We ran r²SCAN+rVV10 on AgGaSnSe4 (space group I-4) and found that its rms displacement at 298 K (Se, c) is 0.124 Å and its rms displacement at 298 K (Se, perpendicular to c) is 0.123 Å. We ran r²SCAN+rVV10 on Al2GeBr8 (space group C2/m, No. 12) and found that its rms displacement at 298 K (Al, a) is 0.162 Å, its rms displacement at 298 K (Al, b) is 0.197 Å, its rms displacement at 298 K (Al, c) is 0.150 Å, its rms displacement at 298 K (Ge, a) is 0.165 Å, its rms displacement at 298 K (Ge, b) is 0.220 Å and its rms displacement at 298 K (Ge, c) is 0.158 Å. We ran r²SCAN+rVV10 on Zn3Cs2S4 (space group Ibam, No. 72) and found that its rms displacement at 298 K (S, a) is 0.105 Å, its rms displacement at 298 K (S, b) is 0.106 Å and its rms displacement at 298 K (S, c) is 0.110 Å. We ran r2SCAN on V2ScYO8 (space group I-4m2, No. 119) and found that its rms displacement at 298 K (O, c) is 0.101 Å and its rms displacement at 298 K (O, perpendicular to c) is 0.102 Å. When ordered Mg2Ge0.5Si0.5 (space group R-3m, No. 166) is calculated with r2SCAN, the rms displacement at 298 K (Mg, c) is 0.098 Å, the rms displacement at 298 K (Mg, perpendicular to c) is 0.098 Å, the rms displacement at 298 K (Ge, c) is 0.082 Å, the rms displacement at 298 K (Ge, perpendicular to c) is 0.082 Å, the rms displacement at 298 K (Si, c) is 0.083 Å and the rms displacement at 298 K (Si, perpendicular to c) is 0.083 Å. We ran r²SCAN+rVV10 on Y2GeTe4 (space group C2/m, No. 12) and found that its rms displacement at 298 K (Te, a) is 0.111 Å, its rms displacement at 298 K (Te, b) is 0.107 Å and its rms displacement at 298 K (Te, c) is 0.108 Å. We ran r2SCAN on SrNiC2 (space group Amm2) and found that its rms displacement at 298 K (Sr, a) is 0.074 Å, its rms displacement at 298 K (Sr, b) is 0.078 Å, its rms displacement at 298 K (Sr, c) is 0.075 Å, its rms displacement at 298 K (Ni, a) is 0.080 Å, its rms displacement at 298 K (Ni, b) is 0.064 Å and its rms displacement at 298 K (Ni, c) is 0.066 Å. We ran r²SCAN+U on BaFe2(P2O7)F2 (space group Pmmn) and found that its rms displacement at 298 K (Ba, a) is 0.079 Å, its rms displacement at 298 K (Ba, b) is 0.098 Å, its rms displacement at 298 K (Ba, c) is 0.109 Å, its rms displacement at 298 K (Fe, a) is 0.082 Å, its rms displacement at 298 K (Fe, b) is 0.091 Å and its rms displacement at 298 K (Fe, c) is 0.086 Å. We ran r2SCAN on MgCa4Si2N6 (space group Fddd, No. 70) and found that its rms displacement at 298 K (Si, a) is 0.062 Å, its rms displacement at 298 K (Si, b) is 0.068 Å, its rms displacement at 298 K (Si, c) is 0.064 Å, its rms displacement at 298 K (N, a) is 0.078 Å, its rms displacement at 298 K (N, b) is 0.080 Å and its rms displacement at 298 K (N, c) is 0.090 Å. When CaLaAlO4 (space group I4mm) is calculated with r2SCAN, the rms displacement at 298 K (O, c) is 0.082 Å and the rms displacement at 298 K (O, perpendicular to c) is 0.083 Å. When MnCoBi2O6 (space group C2/c, No. 15) is calculated with r²SCAN+U, the rms displacement at 298 K (Mn, a) is 0.060 Å, the rms displacement at 298 K (Mn, b) is 0.059 Å, the rms displacement at 298 K (Mn, c) is 0.058 Å, the rms displacement at 298 K (O, a) is 0.089 Å, the rms displacement at 298 K (O, b) is 0.085 Å and the rms displacement at 298 K (O, c) is 0.087 Å. When MnNiMg14O16 (space group Pmmm, No. 47) is calculated with r²SCAN+U, the rms displacement at 298 K (Mn, a) is 0.059 Å, the rms displacement at 298 K (Mn, b) is 0.062 Å, the rms displacement at 298 K (Mn, c) is 0.063 Å, the rms displacement at 298 K (O, a) is 0.063 Å, the rms displacement at 298 K (O, b) is 0.064 Å and the rms displacement at 298 K (O, c) is 0.064 Å.